{"formula": "Ca2ScMn6Si6", "sg": "I4/mmm", "xc": "r²SCAN", "largest spin magnetic moment in an atom-centered sphere [Bohr magnetons]": 3.38}